First-principles data

Ge3La4 [I-43d, cubic] by HSE06+SOC → 300 K thermoelectric power (TEP) without doping -25 uV/K, 600 K thermoelectric power (TEP) without doping 18 uV/K, 900 K thermoelectric power (TEP) without doping 36 uV/K
Hg4SSe2Te [I-42m, tetragonal] by r²SCAN+SOC (remark: The undoped crystal's own electrons and holes change the coefficient by 10 μV/K or more up to 10¹⁹ per cm³ at 300 K, up to 10²⁰ at 600 K and up to 10²⁰ at 900 K, and the second set's often at heavier doping and lower temperature too. Those values, of which some even have their sign reversed, hang on the gap, and on giving electrons and holes the same relaxation time. r2SCAN usually makes a gap too narrow. HSE06 gives these bands a gap of 0.03 eV) → Seebeck coefficient S_a of the undoped material at 300 K -62 uV/K, Seebeck coefficient S_a of the undoped material at 600 K -53 uV/K, Seebeck coefficient S_a of the undoped material at 900 K -45 uV/K, undoped c-axis Seebeck coefficient at 300 K -66 uV/K, undoped c-axis Seebeck coefficient at 600 K -54 uV/K, undoped c-axis Seebeck coefficient at 900 K -44 uV/K
AuCsH3N [C2/c, monoclinic] by HSE06+SOC → thermopower S (undoped, best-conducting direction, 600 K) 231 uV/K, thermopower S (undoped, best-conducting direction, 900 K) 137 uV/K, Seebeck coefficient α without doping (second most conductive axis, T = 900 K) -68 uV/K, Seebeck coefficient α without doping (third most conductive axis, T = 600 K) -1040 uV/K, Seebeck coefficient α without doping (third most conductive axis, T = 900 K) -700 uV/K
CaSc2Te4 [P2/m, monoclinic] by r²SCAN+SOC (remark: The undoped crystal's own electrons and holes change the coefficient by 10 μV/K or more up to 10¹⁸ per cm³ at 300 K, up to 10¹⁹ at 600 K and up to 10²⁰ at 900 K, and the second set's often at heavier doping and lower temperature too. Those values hang on the gap, and on giving electrons and holes the same relaxation time. r2SCAN usually makes a gap too narrow. HSE06 gives these bands a gap of 0.54 eV) → 300 K thermoelectric power (TEP) without doping 80 uV/K, 600 K thermoelectric power (TEP) without doping 24 uV/K, 900 K thermoelectric power (TEP) without doping 5 uV/K
Ag2Si2Sr [I4/mmm, tetragonal] by r²SCAN+SOC (remark: The undoped crystal's own electrons and holes change the coefficient by 10 μV/K or more up to 10²⁰ per cm³ at 300 K, up to 10²¹ at 600 K and up to 10²¹ at 900 K, and the second set's often at heavier doping and lower temperature too. Those values hang on the overlap, and on giving electrons and holes the same relaxation time. r2SCAN can close a real gap) → Seebeck coefficient S_a of the undoped material at 300 K -1 uV/K, Seebeck coefficient S_a of the undoped material at 600 K -2 uV/K, Seebeck coefficient S_a of the undoped material at 900 K -2 uV/K, undoped c-axis Seebeck coefficient at 300 K 1 uV/K, undoped c-axis Seebeck coefficient at 600 K 3 uV/K, undoped c-axis Seebeck coefficient at 900 K 6 uV/K
pyrite-type platinum diantimonide [Pa-3, cubic] by r²SCAN+SOC (remark: The undoped crystal's own electrons and holes change the coefficient by 10 μV/K or more up to 10¹⁹ per cm³ at 300 K, up to 10²⁰ at 600 K and up to 10²⁰ at 900 K, and the second set's often at heavier doping and lower temperature too. Those values hang on the gap, and on giving electrons and holes the same relaxation time. HSE06 gives these bands a gap of 0.11 eV) → 300 K thermoelectric power (TEP) without doping 51 uV/K, 600 K thermoelectric power (TEP) without doping 63 uV/K, 900 K thermoelectric power (TEP) without doping 45 uV/K
rhodium silicide (RhSi) [P21/c, monoclinic] by HSE06+SOC → 300 K thermoelectric power (TEP) without doping -4 uV/K, 600 K thermoelectric power (TEP) without doping -6 uV/K, 900 K thermoelectric power (TEP) without doping -11 uV/K
Pt2Se3Te [C2/m, monoclinic] by r²SCAN+SOC (remark: The undoped crystal's own electrons and holes change the coefficient by 10 μV/K or more up to 10²⁰ per cm³ at 300 K, up to 10²⁰ at 600 K and up to 10²¹ at 900 K, and the second set's often at heavier doping and lower temperature too. Those values, of which some even have their sign reversed, hang on the gap, and on giving electrons and holes the same relaxation time. r2SCAN usually makes a gap too narrow. HSE06 gives these bands a gap of 0.30 eV) → thermopower S (undoped, best-conducting direction, 300 K) -171 uV/K, thermopower S (undoped, best-conducting direction, 600 K) -114 uV/K, thermopower S (undoped, best-conducting direction, 900 K) -95 uV/K, Seebeck coefficient α without doping (second most conductive axis, T = 300 K) -52 uV/K, Seebeck coefficient α without doping (second most conductive axis, T = 600 K) -70 uV/K, Seebeck coefficient α without doping (second most conductive axis, T = 900 K) -93 uV/K
AgS3Sn2Te [R-3m, rhombohedral] by HSE06+SOC → 300 K thermoelectric power (TEP) without doping -191 uV/K, 600 K thermoelectric power (TEP) without doping -95 uV/K, 900 K thermoelectric power (TEP) without doping -97 uV/K
Ca2GaGeN [P21/m, monoclinic] by HSE06+SOC → thermopower S (undoped, best-conducting direction, 300 K) 527 uV/K, thermopower S (undoped, best-conducting direction, 600 K) 302 uV/K, thermopower S (undoped, best-conducting direction, 900 K) 232 uV/K, Seebeck coefficient α without doping (second most conductive axis, T = 300 K) -379 uV/K, Seebeck coefficient α without doping (second most conductive axis, T = 600 K) -239 uV/K, Seebeck coefficient α without doping (second most conductive axis, T = 900 K) -182 uV/K
Sr4Bi2O [P21/m] by HSE06+SOC → thermopower S (undoped, best-conducting direction, 300 K) -58 uV/K, thermopower S (undoped, best-conducting direction, 600 K) -111 uV/K, thermopower S (undoped, best-conducting direction, 900 K) -142 uV/K, Seebeck coefficient α without doping (second most conductive axis, T = 300 K) -208 uV/K, Seebeck coefficient α without doping (second most conductive axis, T = 600 K) -170 uV/K, Seebeck coefficient α without doping (second most conductive axis, T = 900 K) -148 uV/K
monoclinic nickel diphosphide by r²SCAN+SOC (remark: The undoped crystal's own electrons and holes change the coefficient by 10 μV/K or more up to 10¹⁹ per cm³ at 600 K and up to 10²⁰ at 900 K, and the second set's often at heavier doping and lower temperature too. Those values, of which some even have their sign reversed, hang on the gap, and on giving electrons and holes the same relaxation time. r2SCAN usually makes a gap too narrow) → 300 K thermoelectric power (TEP) without doping -362 uV/K, 600 K thermoelectric power (TEP) without doping -225 uV/K, 900 K thermoelectric power (TEP) without doping -176 uV/K
Cd4Te3Se [R3m] by r²SCAN+SOC (remark: The undoped crystal's own electrons and holes change the coefficient by 10 μV/K or more up to 10¹⁹ per cm³ at 900 K, and the second set's often at heavier doping and lower temperature too. Those values hang on the gap, and on giving electrons and holes the same relaxation time. r2SCAN usually makes a gap too narrow. HSE06 gives these bands a gap of 0.91 eV) → Seebeck coefficient S_a of the undoped material at 300 K -369 uV/K, Seebeck coefficient S_a of the undoped material at 600 K -246 uV/K, Seebeck coefficient S_a of the undoped material at 900 K -189 uV/K, undoped c-axis Seebeck coefficient at 300 K -997 uV/K, undoped c-axis Seebeck coefficient at 600 K -534 uV/K, undoped c-axis Seebeck coefficient at 900 K -365 uV/K
Cu2O [P21/m] by r²SCAN+SOC (remark: The undoped crystal's own electrons and holes change the coefficient by 10 μV/K or more up to 10²⁰ per cm³ at 300 K, up to 10²⁰ at 600 K and up to 10²¹ at 900 K, and the second set's often at heavier doping and lower temperature too. Those values, of which some even have their sign reversed, hang on the overlap, and on giving electrons and holes the same relaxation time. r2SCAN can close a real gap. HSE06 gives these bands a gap of 0.35 eV) → thermopower S (undoped, best-conducting direction, 300 K) -21 uV/K, thermopower S (undoped, best-conducting direction, 600 K) -34 uV/K, thermopower S (undoped, best-conducting direction, 900 K) -35 uV/K, Seebeck coefficient α without doping (second most conductive axis, T = 300 K) 21 uV/K, Seebeck coefficient α without doping (second most conductive axis, T = 600 K) 14 uV/K, Seebeck coefficient α without doping (second most conductive axis, T = 900 K) 0 uV/K
CaCu2Si2 [I4/mmm, tetragonal] by r²SCAN+SOC (remark: The undoped crystal's own electrons and holes change the coefficient by 10 μV/K or more up to 10²¹ per cm³ at 300 K, up to 10²¹ at 600 K and up to 10²¹ at 900 K, and the second set's often at heavier doping and lower temperature too. Those values hang on the overlap, and on giving electrons and holes the same relaxation time. r2SCAN can close a real gap) → Seebeck coefficient S_a of the undoped material at 300 K 0 uV/K, Seebeck coefficient S_a of the undoped material at 600 K 0 uV/K, Seebeck coefficient S_a of the undoped material at 900 K 0 uV/K, undoped c-axis Seebeck coefficient at 300 K 4 uV/K, undoped c-axis Seebeck coefficient at 600 K 7 uV/K, undoped c-axis Seebeck coefficient at 900 K 10 uV/K
SbSiSe3 [R-3] by r²SCAN+SOC (remark: The undoped crystal's own electrons and holes change the coefficient by 10 μV/K or more up to 10¹⁹ per cm³ at 900 K, and the second set's often at heavier doping and lower temperature too. Those values hang on the gap, and on giving electrons and holes the same relaxation time. r2SCAN usually makes a gap too narrow. HSE06 gives these bands a gap of 0.89 eV) → Seebeck coefficient S_a of the undoped material at 600 K -435 uV/K, Seebeck coefficient S_a of the undoped material at 900 K -243 uV/K, undoped c-axis Seebeck coefficient at 600 K 280 uV/K, undoped c-axis Seebeck coefficient at 900 K 256 uV/K
indium monotelluride (InTe) [R3m, rhombohedral] by HSE06+SOC → Seebeck coefficient S_a of the undoped material at 600 K -500 uV/K, Seebeck coefficient S_a of the undoped material at 900 K -374 uV/K, undoped c-axis Seebeck coefficient at 600 K 292 uV/K, undoped c-axis Seebeck coefficient at 900 K 200 uV/K
LaAgTeS [R-3m] by r²SCAN+SOC → undoped c-axis Seebeck coefficient at 900 K -833 uV/K
wurtzite gallium(III) phosphide by r²SCAN+SOC → Seebeck coefficient S_a of the undoped material at 900 K -464 uV/K, undoped c-axis Seebeck coefficient at 900 K -308 uV/K
MoNiP2 [P63/mmc, hexagonal] by HSE06+SOC → Seebeck coefficient S_a of the undoped material at 300 K -4 uV/K, Seebeck coefficient S_a of the undoped material at 600 K -11 uV/K, Seebeck coefficient S_a of the undoped material at 900 K -18 uV/K, undoped c-axis Seebeck coefficient at 300 K 9 uV/K, undoped c-axis Seebeck coefficient at 600 K 16 uV/K, undoped c-axis Seebeck coefficient at 900 K 24 uV/K
dicopper tin trisulfide (Cu2SnS3) [Cmc21, orthorhombic] by r²SCAN+SOC (remark: The undoped crystal's own electrons and holes change the coefficient by 10 μV/K or more up to 10¹⁹ per cm³ at 300 K, up to 10²⁰ at 600 K and up to 10²⁰ at 900 K, and the second set's often at heavier doping and lower temperature too. Those values, of which some even have their sign reversed, hang on the gap, and on giving electrons and holes the same relaxation time. r2SCAN usually makes a gap too narrow. HSE06 gives these bands a gap of 0.70 eV) → undoped c-axis Seebeck coefficient at 300 K -90 uV/K, undoped c-axis Seebeck coefficient at 600 K -63 uV/K, undoped c-axis Seebeck coefficient at 900 K -46 uV/K
BaS2 [C2/c] by r²SCAN+SOC → 900 K thermoelectric power (TEP) without doping -862 uV/K
monoclinic silver monoxide by r²SCAN+SOC (remark: The undoped crystal's own electrons and holes change the coefficient by 10 μV/K or more up to 10¹⁹ per cm³ at 300 K, up to 10²⁰ at 600 K and up to 10²¹ at 900 K, and the second set's often at heavier doping and lower temperature too. Those values, of which some even have their sign reversed, hang on the gap, and on giving electrons and holes the same relaxation time. r2SCAN usually makes a gap too narrow. HSE06 gives these bands a gap of 0.84 eV) → 300 K thermoelectric power (TEP) without doping -166 uV/K, 600 K thermoelectric power (TEP) without doping -93 uV/K, 900 K thermoelectric power (TEP) without doping -65 uV/K
Pd(AsF6)2 [P-1] by r²SCAN+SOC (remark: The undoped crystal's own electrons and holes change the coefficient by 10 μV/K or more up to 10¹⁹ per cm³ at 600 K and up to 10²⁰ at 900 K, and the second set's often at heavier doping and lower temperature too. Those values, of which some even have their sign reversed, hang on the gap, and on giving electrons and holes the same relaxation time. r2SCAN usually makes a gap too narrow. HSE06 gives these bands a gap of 2.97 eV; The holes are so heavy that they may hop rather than move in bands, which the calculation assumes) → thermopower S (undoped, best-conducting direction, 600 K) -796 uV/K, thermopower S (undoped, best-conducting direction, 900 K) -560 uV/K, Seebeck coefficient α without doping (second most conductive axis, T = 600 K) 429 uV/K, Seebeck coefficient α without doping (second most conductive axis, T = 900 K) 325 uV/K, Seebeck coefficient α without doping (third most conductive axis, T = 600 K) -534 uV/K, Seebeck coefficient α without doping (third most conductive axis, T = 900 K) -344 uV/K